At the hybrid DFT (HSE06) level, Cd2ZnSe3 (space group P3m1) shows a conventional cell volume of 162.0 Å³ and a number of atoms in the cell of 6. According to DFT (PBEsol), ZrO2 (space group C2/m) has a unit cell volume of 352.5 Å³ and a number of formula units Z of 8. According to PET-OMat-S (machine-learned potential), BaSeS (space group Cc) has a volume of the conventional unit cell of 391.0 Å³, a number of atoms in the cell of 12 and a volume per atom of 32.58 Å³. According to DFT (r2SCAN), LiMoN2 (space group P63/mmc) has a cell volume V of 76.00 Å³ and a number of atoms in the cell of 8. According to DFT (PBEsol), Ag8O3S (space group P-42m) has a volume of the unit cell (12 atoms) of 227.2 Å³. According to DFT (PBEsol), YCuZnAl2 (space group I4mm) has a unit-cell volume (10 atoms) of 173.2 Å³. According to PET-OMat-S (machine-learned potential), Ta2Nb3P5 (space group C2/m) has a volume of the unit cell (20 atoms) of 330.0 Å³. According to DFT (PBE), ZrSi (zirconium monosilicide) (space group Cmmm) has a cell volume V (Z = 2) of 73.52 Å³ and a volume per atom of 18.38 Å³. At the r2SCAN+rVV10 level, Rb2At6IBr (space group P1) shows a unit cell volume of 463.2 Å³ and a number of formula units Z of 1. At the DFT (PBEsol) level, Sn4SeS3 (space group Pm-3m) shows a volume of the conventional unit cell of 194.2 Å³ and a number of formula units Z of 1. At the HSE12 level, cubic perovskite lead titanate shows a conventional cell volume (5 atoms) of 59.95 Å³. According to r2SCAN+D3(BJ), AlIn2Se3 (space group P1) has a volume of the conventional unit cell (Z = 2) of 334.8 Å³ and a volume per atom of 27.90 Å³.